DFT results

Nb2Si (I4/mcm, No. 140) was studied in DFT-r2SCAN, where its unit-cell volume equals 195.6 Å³ and its number of atoms in the cell equals 12.

ordered Mg0.5Zn0.5P2 (P41, No. 76) was studied in HSEsol, where its unit-cell volume equals 503.3 Å³, its number of atoms in the cell equals 24 and its volume per atom equals 20.97 Å³.

Within r2SCAN+rVV10, Sc5P4S (I4/mmm, No. 139) is found to have a unit-cell volume of 368.6 Å³ and a number of formula units Z of 2.

W2Sn3Se10 (C2/m, No. 12) was studied in rev-vdW-DF2, where its unit-cell volume (Z = 2) equals 730.4 Å³.

Within PET-OMAD-S (machine-learned potential), BaCuRuAs2 (I-4m2, No. 119) is found to have a unit-cell volume of 206.0 Å³ and a number of formula units Z of 2.

Within r2SCAN+rVV10, CsTh2As3 (P63/mmc, No. 194) is found to have a unit-cell volume (Z = 2) of 390.8 Å³.

KMnIrO6 (P312, No. 149) was studied in DFT-r2SCAN, where its unit-cell volume (Z = 1) equals 131.2 Å³.

Within DFT-r2SCAN, MgCd2ZnTe4 (Cm, No. 8) is found to have a unit-cell volume (16 atoms) of 530.8 Å³.